{"formula": "BaLa2S4", "sg": "Pnma, #62", "case": "T/K = 600", "xc": "r²SCAN+rVV10", "50% thermal conductivity accumulation frequency at 100 nm grain size [1/cm]": 47, "90% thermal conductivity accumulation frequency at 100 nm grain size [1/cm]": 111}
{"formula": "Bi2OSe2", "sg": "P4/nmm, #129", "case": "T/K = 300", "xc": "r²SCAN+rVV10", "50% thermal conductivity accumulation frequency at 100 nm grain size [1/cm]": 61, "90% thermal conductivity accumulation frequency at 100 nm grain size [1/cm]": 149}
{"formula": "helvite (Be3Mn4Si3O12S)", "case": "T/K = 300", "xc": "r²SCAN+U", "50% thermal conductivity accumulation frequency at 100 nm grain size [1/cm]": 80, "90% thermal conductivity accumulation frequency at 100 nm grain size [1/cm]": 191}
{"formula": "ScAsS3", "sg": "Pnma", "case": "at 300 K", "xc": "r²SCAN+rVV10", "50% thermal conductivity accumulation frequency at 100 nm grain size [1/cm]": 79, "90% thermal conductivity accumulation frequency at 100 nm grain size [1/cm]": 165}
{"formula": "Mg2Sn2AsP3", "sg": "C2, #5", "case": "T/K = 300", "xc": "r²SCAN+rVV10", "50% thermal conductivity accumulation frequency at 100 nm grain size [1/cm]": 58, "90% thermal conductivity accumulation frequency at 100 nm grain size [1/cm]": 152}
{"formula": "Ba3CoTa2O9", "sg": "P-3m1", "case": "at 300 K", "xc": "r²SCAN+U", "50% thermal conductivity accumulation frequency at 100 nm grain size [1/cm]": 96, "90% thermal conductivity accumulation frequency at 100 nm grain size [1/cm]": 337}
{"formula": "manganese phosphorus triselenide", "sg": "R-3, #148", "case": "T/K = 600", "xc": "r²SCAN+rVV10", "50% thermal conductivity accumulation frequency at 100 nm grain size [1/cm]": 44, "90% thermal conductivity accumulation frequency at 100 nm grain size [1/cm]": 89}
{"formula": "La2P3N7", "sg": "C2/c", "case": "at 300 K", "xc": "DFT-r2SCAN", "50% thermal conductivity accumulation frequency at 100 nm grain size [1/cm]": 103, "90% thermal conductivity accumulation frequency at 100 nm grain size [1/cm]": 483}
{"formula": "CuInAl4S8", "sg": "R3m", "case": "at 300 K", "xc": "DFT-r2SCAN", "50% thermal conductivity accumulation frequency at 100 nm grain size [1/cm]": 63, "90% thermal conductivity accumulation frequency at 100 nm grain size [1/cm]": 194}
{"formula": "CuCo3(PO4)4", "sg": "Pm, #6", "case": "T/K = 300", "xc": "r²SCAN+U", "50% thermal conductivity accumulation frequency at 100 nm grain size [1/cm]": 79, "90% thermal conductivity accumulation frequency at 100 nm grain size [1/cm]": 215}
{"formula": "Ho3Au3Sb4", "sg": "I-43d, #220", "case": "T/K = 600", "xc": "DFT-r2SCAN", "50% thermal conductivity accumulation frequency at 100 nm grain size [1/cm]": 28, "90% thermal conductivity accumulation frequency at 100 nm grain size [1/cm]": 76}
{"formula": "LiUO2(BO3)", "sg": "P21/c, #14", "case": "T/K = 600", "xc": "DFT-r2SCAN", "50% thermal conductivity accumulation frequency at 100 nm grain size [1/cm]": 50, "90% thermal conductivity accumulation frequency at 100 nm grain size [1/cm]": 251}
{"formula": "indium monosulfide", "sg": "R3m, #160", "case": "T/K = 300", "xc": "r²SCAN+rVV10", "50% thermal conductivity accumulation frequency at 100 nm grain size [1/cm]": 62, "90% thermal conductivity accumulation frequency at 100 nm grain size [1/cm]": 99}
{"formula": "zinc metavanadate", "sg": "P-1, #2", "case": "T/K = 300", "xc": "DFT-r2SCAN", "50% thermal conductivity accumulation frequency at 100 nm grain size [1/cm]": 73, "90% thermal conductivity accumulation frequency at 100 nm grain size [1/cm]": 325}
{"formula": "CuCo4GaSe8", "sg": "F-43m", "case": "at 600 K", "xc": "DFT-r2SCAN", "50% thermal conductivity accumulation frequency at 100 nm grain size [1/cm]": 62, "90% thermal conductivity accumulation frequency at 100 nm grain size [1/cm]": 136}